- La4CoAg2 (C2/m): r2SCAN second-order elastic constant C<sub>46</sub> -1.2 GPa